DFT results

Within r2SCAN, trigonal TaRhBaO<sub>6</sub> (space group P312) is found to have a total magnetic moment per formula unit of 0.00 μB.